r2SCAN, against HSE06's band edges predicts that H_i in monoclinic K2Te5 (space group #12) has a formation energy of H_i⁺ at the VBM of 1.22 eV.